Within r2SCAN, Co₂CaAs₂ (I4/mmm) is found to have a unit cell volume (Z = 2) of 162.0 Å³.